DFT results

When cubic KCsS (space group F-43m, #216) is calculated with r²SCAN (remark: without LO-TO splitting), the ω$_{max}$(Γ) is 145 cm⁻¹.
We ran HSE06+BSE on trigonal Rb$_3$ClBr$_2$ (space group P-3m1, #164) (0.5 GPa) and found that its electron–hole binding energy of the lowest direct excitonic state is 0.926 eV, its optical gap (lowest bright exciton) is 4.730 eV and its n at 589 nm including e–h interaction is 1.761.
We ran r2SCAN+rVV10 on rhombohedral Cd$_2$Hg$_2$MgTe$_5$ (space group R3m, #160) and found that its mean atomic volume is 34 Å³ per atom.
When trigonal InMnBiO$_6$ (space group P-31c, #163) is calculated with r2SCAN+U, the highest spin moment in any atom-centred sphere is 2.59 Bohr magnetons.
We ran r²SCAN on orthorhombic GaZnAg$_2$ (space group Imm2, #44) and found that its 44 component of the elastic stiffness tensor in Voigt notation is 41.5 GPa, its 55 component of the elastic stiffness tensor in Voigt notation is 32.0 GPa and its 66 component of the elastic stiffness tensor in Voigt notation is 40.1 GPa.
We ran r²SCAN on orthorhombic Al$_5$CoTe$_3$O$_{18}$ (space group Cmm2, #35) and found that its enthalpy of formation is -2.2 eV atom⁻¹.
When Ba7AgGa5Se15 (space group P31c) is calculated with r2SCAN+rVV10, the gallium 4p occupation number per atom is 1.8, the selenium 4p occupation number per atom is 4.9 and the occupied Se 4p band centre relative to the VBM is -1.73 eV.
We ran r²SCAN on monoclinic Ga$_2$Pt$_2$Pd$_3$ (space group C2/m, #12) and found that its palladium 4d occupation number per atom is 9.3, its DOS-weighted average of E − E$_F$ over occupied Pd 4d states is -2.92 eV, its platinum 5d occupation number per atom is 9.0, its DOS-weighted average of E − E$_F$ over occupied Pt 5d states is -3.23 eV, its gallium 4s occupation number per atom is 1.1 and its DOS-weighted average of E − E$_F$ over occupied Ga 4s states is -7.44 eV.
When quaternary Heusler GaCoFeMn is calculated with r²SCAN, the color coordinate L* is 80, the a* (CIELAB colour) is -4, the CIELAB b* is 6 and the colour coordinate C* (CIELAB) is 7.
When monoclinic Np$_2$UCa$_3$N$_6$ (space group C2/m, #12) is calculated with r²SCAN, the uranium site moment is 1.10 Bohr magnetons.
When trigonal CrVC (space group P3m1, #156) is calculated with r²SCAN, the DOS at the Fermi level is 0.54 per eV per atom.
We ran r2SCAN + spin-orbit coupling on tetragonal GaCr$_2$V$_3$ (space group P4/mmm, #123) and found that its magnetic anisotropy energy density is -0.37 MJ/m³ and its MCA energy is -0.037 meV per magnetic atom.
When Li10N3Br (space group P-6m2) is calculated with r²SCAN, the calculated hydrostatic deformation potential of the lowest direct gap (dE/d ln V) is -0.23 eV and the modulus of hydrostatic compression is 44.5 GPa.
We ran HSE06+D3 on trigonal BiTeF (space group P3m1, #156) (uniaxial strain ε = +0.8% along [11-20]) and found that its mean atomic volume is 26 Å³ per atom.
We ran PET-OMAD-S (machine-learned potential) on trigonal Cu$_3$LiSSe (space group P3m1, #156) (remark: without LO-TO splitting) and found that its ω$_{max}$(Γ) is 421 cm⁻¹.
When electrons in WN2 (space group Fd-3m) is calculated with r2SCAN + spin-orbit coupling (remark: The undoped crystal's own electrons and holes change the coefficient by 10 μV/K or more up to 10¹⁸ per cm³ at 900 K, and the second set's often at heavier doping and lower temperature too. Those values hang on the gap, and on giving electrons and holes the same relaxation time. r2SCAN usually makes a gap too narrow. HSE06 gives these bands a gap of 1.36 eV), the S (600 K, doping 1e+18 cm⁻³) is -456 uV/K, the S (600 K, doping 1e+19 cm⁻³) is -263 uV/K and the S (600 K, doping 1e+20 cm⁻³) is -105 uV/K.
We ran r2SCAN+U+rVV10 on orthorhombic VOBr (space group Pmmn, #59) (at 600 kelvin) and found that its κ$_L$ along a is 6.3 W/m-K, its lattice thermal conductivity along [010] is 6.7 W/m-K and its phonon thermal conductivity parallel to c is 0.55 W/m-K.
When trigonal Zn$_6$MgCa$_2$ (space group P-3m1, #164) is calculated with r²SCAN, the reflectance at 450 nm is 72 %, the reflectance at 550 nm is 81 %, the reflectance at 633 nm is 83 % and the reflectance at 650 nm is 83 %.
We ran PET-OMat-S (machine-learned potential) on Bi substituting for Al in RuAl2 (space group Fddd) (1 in 16) and found that its energy of substitution is 3.4 eV.
When C14H15O22S4Sc3 (space group P-1) is calculated with r2SCAN+rVV10 shifted to the HSE06 gap, the photon energy hν at the 1 per micron onset of direct absorption is 4.69 eV, the calculated E$_{onset}$ − E$_g$ is 0.10 eV, the photon energy hν at the 10 per micron onset of direct absorption is 4.82 eV, the α$_{dir}$(589 nm) is 0.00 per μm and the theoretical maximum power conversion efficiency of a 0.5 μm thick solar cell from direct absorption is 0.0 %.
We ran r²SCAN on orthorhombic TaY$_5$CeN$_8$ (space group Immm, #71) and found that its enthalpy of formation is -1.7 eV atom⁻¹.
When the Vac$_{Zn}$ defect in Al$_2$ZnO$_4$ spinel is calculated with HSE, the zero-phonon transition energy for electron capture by the q = -1 defect is 4.33 eV, the Franck–Condon shift for electron capture at charge -1 is 1.29 eV, the mean phonon energy E$_{ph}$ for capture of an electron by the -1 charge state is 78 meV, the lower limit of the Huang-Rhys parameter for electron capture at q = -1 is 16.5, the classical NMP barrier (e⁻ capture, initial charge state -1) is 1.79 eV and the emission peak energy for radiative electron capture in charge state -1 is 3.04 eV.
We ran r2SCAN+rVV10 on monoclinic Cm$_4$Po$_3$S$_4$ (space group C2/m, #12) and found that its formation energy relative to the convex hull is 3 meV/atom, its cohesive energy is 5.07 eV atom⁻¹, its density is 8.84 g/cc, its total magnetization is 0.00 μB per formula unit and its formation energy with SOC is -1.713 eV atom⁻¹.
When tetragonal Ga$_2$ZnRhCa (space group I-4m2, #119) is calculated with r²SCAN, the rhodium 4d occupation number per atom is 8.5, the DOS-weighted average of E − E$_F$ over occupied Rh 4d states is -2.36 eV, the zinc 3d occupation number per atom is 9.9, the DOS-weighted average of E − E$_F$ over occupied Zn 3d states is -7.62 eV, the gallium 4s occupation number per atom is 1.3 and the DOS-weighted average of E − E$_F$ over occupied Ga 4s states is -6.83 eV.